r²SCAN with spin–orbit coupling gives hole transport in magnesium beryllium tin arsenide (MgBeSn2As4) (space group I-4, #82) (remark: The undoped crystal's own electrons and holes change the coefficient by 10 μV/K or more up to 10¹⁸ per cm³ at 900 K, and the second set's often at heavier doping and lower temperature too. Those values hang on the gap, and on giving electrons and holes the same relaxation time. r2SCAN usually makes a gap too narrow. HSE06 gives these bands a gap of 1.20 eV) a Seebeck coefficient at 300 K (doping 1e+18 per cm³) of 433 μV/K, a Seebeck coefficient at 300 K (doping 1e+19 per cm³) of 253 μV/K, a Seebeck coefficient at 300 K (doping 1e+20 per cm³) of 114 μV/K and a Seebeck coefficient at 300 K (doping 1e+21 per cm³) of 43 μV/K.

r²SCAN with spin–orbit coupling gives mobile electrons in SrZr(BO3)2 (space group R-3, #148) a Seebeck coefficient at 300 K (doping 1e+18 per cm³) of -696 μV/K, a Seebeck coefficient at 300 K (doping 1e+19 per cm³) of -498 μV/K, a Seebeck coefficient at 300 K (doping 1e+20 per cm³) of -304 μV/K and a Seebeck coefficient at 300 K (doping 1e+21 per cm³) of -130 μV/K.

HSE06 with spin–orbit coupling predicts that electrons in Y2Ti2O7 (space group C2/m) (remark: The electrons are so heavy that they may hop rather than move in bands, which the calculation assumes) has a Seebeck coefficient at 300 K (doping 1e+18 per cm³) of -810 μV/K, a Seebeck coefficient at 300 K (doping 1e+19 per cm³) of -611 μV/K, a Seebeck coefficient at 300 K (doping 1e+20 per cm³) of -413 μV/K and a Seebeck coefficient at 300 K (doping 1e+21 per cm³) of -216 μV/K.

hybrid DFT (HSE06) gives mobile electrons in bismuth molybdenum oxide (Bi14Mo5O36) (space group C2, #5) a Seebeck coefficient at 300 K (doping 1e+18 per cm³) of -605 μV/K, a Seebeck coefficient at 300 K (doping 1e+19 per cm³) of -408 μV/K, a Seebeck coefficient at 300 K (doping 1e+20 per cm³) of -216 μV/K and a Seebeck coefficient at 300 K (doping 1e+21 per cm³) of -56 μV/K.

HSE06 with spin–orbit coupling predicts that mobile electrons in GeAsSe (space group C2/m, #12) has a Seebeck coefficient at 300 K (doping 1e+18 per cm³) of -525 μV/K, a Seebeck coefficient at 300 K (doping 1e+19 per cm³) of -333 μV/K, a Seebeck coefficient at 300 K (doping 1e+20 per cm³) of -162 μV/K and a Seebeck coefficient at 300 K (doping 1e+21 per cm³) of -45 μV/K.

HSE06 with spin–orbit coupling gives holes in Ca2SiB2O7 (space group P-421m) (remark: The holes are so heavy that they may hop rather than move in bands, which the calculation assumes) a Seebeck coefficient at 300 K (doping 1e+18 per cm³) of 807 μV/K, a Seebeck coefficient at 300 K (doping 1e+19 per cm³) of 609 μV/K, a Seebeck coefficient at 300 K (doping 1e+20 per cm³) of 411 μV/K and a Seebeck coefficient at 300 K (doping 1e+21 per cm³) of 213 μV/K.

r²SCAN with spin–orbit coupling gives mobile electrons in BeCN2 (space group I-42d, #122) a Seebeck coefficient at 300 K (doping 1e+18 per cm³) of -548 μV/K, a Seebeck coefficient at 300 K (doping 1e+19 per cm³) of -351 μV/K, a Seebeck coefficient at 300 K (doping 1e+20 per cm³) of -167 μV/K and a Seebeck coefficient at 300 K (doping 1e+21 per cm³) of -58 μV/K.

HSE06 with spin–orbit coupling gives electrons in CuCo4GaS8 (space group F-43m) a Seebeck coefficient at 300 K (doping 1e+18 per cm³) of -648 μV/K, a Seebeck coefficient at 300 K (doping 1e+19 per cm³) of -450 μV/K, a Seebeck coefficient at 300 K (doping 1e+20 per cm³) of -257 μV/K and a Seebeck coefficient at 300 K (doping 1e+21 per cm³) of -94 μV/K.

r²SCAN with spin–orbit coupling predicts that holes in WMoS4 (space group P-3m1) (remark: The undoped crystal's own electrons and holes change the coefficient by 10 μV/K or more up to 10¹⁸ per cm³ at 900 K, and the second set's often at heavier doping and lower temperature too. Those values hang on the gap, and on giving electrons and holes the same relaxation time. r2SCAN usually makes a gap too narrow. HSE06 gives these bands a gap of 1.33 eV) has a Seebeck coefficient at 300 K (doping 1e+18 per cm³) of 452 μV/K, a Seebeck coefficient at 300 K (doping 1e+19 per cm³) of 256 μV/K, a Seebeck coefficient at 300 K (doping 1e+20 per cm³) of 83 μV/K and a Seebeck coefficient at 300 K (doping 1e+21 per cm³) of 37 μV/K.

r²SCAN with spin–orbit coupling gives mobile electrons in CdSnAsP (space group I212121, #24) (remark: The undoped crystal's own electrons and holes change the coefficient by 10 μV/K or more up to 10¹⁸ per cm³ at 900 K, and the second set's often at heavier doping and lower temperature too. Those values hang on the gap, and on giving electrons and holes the same relaxation time. r2SCAN usually makes a gap too narrow. HSE06 gives these bands a gap of 0.75 eV) a Seebeck coefficient at 300 K (doping 1e+18 per cm³) of -120 μV/K and a Seebeck coefficient at 300 K (doping 1e+19 per cm³) of -40 μV/K.

r²SCAN with spin–orbit coupling predicts that hole transport in lanthanum aluminum germanide (LaAlGe) (space group I41md, #109) (remark: The undoped crystal's own electrons and holes change the coefficient by 10 μV/K or more up to 10²⁰ per cm³ at 300 K, up to 10²¹ at 600 K and up to 10²¹ at 900 K, and the second set's often at heavier doping and lower temperature too. Those values, of which some even have their sign reversed, hang on the overlap, and on giving electrons and holes the same relaxation time. r2SCAN can close a real gap. HSE06 gives these bands no gap) has a Seebeck coefficient at 300 K (doping 1e+18 per cm³) of -7 μV/K, a Seebeck coefficient at 300 K (doping 1e+19 per cm³) of -5 μV/K, a Seebeck coefficient at 300 K (doping 1e+20 per cm³) of 21 μV/K and a Seebeck coefficient at 300 K (doping 1e+21 per cm³) of 43 μV/K.

HSE06 with spin–orbit coupling gives hole transport in LiNbO3-type MgTiO3 (space group R3c, #161) a Seebeck coefficient at 300 K (doping 1e+18 per cm³) of 674 μV/K, a Seebeck coefficient at 300 K (doping 1e+19 per cm³) of 476 μV/K, a Seebeck coefficient at 300 K (doping 1e+20 per cm³) of 281 μV/K and a Seebeck coefficient at 300 K (doping 1e+21 per cm³) of 113 μV/K.

r²SCAN with spin–orbit coupling predicts that hole transport in Ta3O6N (space group Cm, #8) has a Seebeck coefficient at 300 K (doping 1e+18 per cm³) of 663 μV/K, a Seebeck coefficient at 300 K (doping 1e+19 per cm³) of 465 μV/K, a Seebeck coefficient at 300 K (doping 1e+20 per cm³) of 268 μV/K and a Seebeck coefficient at 300 K (doping 1e+21 per cm³) of 75 μV/K.

HSE06 with spin–orbit coupling predicts that hole transport in iridium tin boride (Ir6Sn5B2) (space group P-62m, #189) has a Seebeck coefficient at 300 K (doping 1e+18 per cm³) of -1 μV/K, a Seebeck coefficient at 300 K (doping 1e+19 per cm³) of -1 μV/K, a Seebeck coefficient at 300 K (doping 1e+20 per cm³) of 0 μV/K and a Seebeck coefficient at 300 K (doping 1e+21 per cm³) of 8 μV/K.

HSE06 with spin–orbit coupling predicts that hole transport in NaLaMgWO6 (space group C2/m, #12) has a Seebeck coefficient at 300 K (doping 1e+18 per cm³) of 734 μV/K, a Seebeck coefficient at 300 K (doping 1e+19 per cm³) of 536 μV/K, a Seebeck coefficient at 300 K (doping 1e+20 per cm³) of 339 μV/K and a Seebeck coefficient at 300 K (doping 1e+21 per cm³) of 152 μV/K.

r²SCAN with spin–orbit coupling gives mobile electrons in Ge2As2Te5 (space group P-3m1, #164) (remark: The undoped crystal's own electrons and holes change the coefficient by 10 μV/K or more up to 10¹⁸ per cm³ at 300 K, up to 10¹⁹ at 600 K and up to 10²⁰ at 900 K, and the second set's often at heavier doping and lower temperature too. Those values, of which some even have their sign reversed, hang on the gap, and on giving electrons and holes the same relaxation time. r2SCAN usually makes a gap too narrow. HSE06 gives these bands a gap of 0.37 eV) a Seebeck coefficient at 300 K (doping 1e+18 per cm³) of -330 μV/K, a Seebeck coefficient at 300 K (doping 1e+19 per cm³) of -248 μV/K, a Seebeck coefficient at 300 K (doping 1e+20 per cm³) of -106 μV/K and a Seebeck coefficient at 300 K (doping 1e+21 per cm³) of -59 μV/K.